Simulation summary

compound	symmetry	theory	remark	result
SnRuPa	P-62m	r²SCAN	-	total magnetic moment 0.00 μB/formula unit
Be2Zn2MgTe5	P1	r²SCAN+rVV10	-	magnetic moment per formula unit 0.00 μB
HfCrNSe2	P-3m1	r²SCAN+rVV10	the magnetic order is undecided	net magnetic moment 3.0 μB/formula unit
Sr2NiReO6	I4/m	r²SCAN+U	-	total magnetic moment 3.0 μB/formula unit
CsCl-type ZnMn	-	HSE	other calculations of this phase find no net moment	total magnetic moment per formula unit 4.17 μB
FeCo	Cmmm	LDA	-	magnetic moment per formula unit 4.19 μB
BeMgSe2	I-42d	r²SCAN	-	magnetic moment 0.00 μB/formula unit
PdRuTi2	Fm-3m	r²SCAN+rVV10	-	total spin moment per formula unit 0.00 μB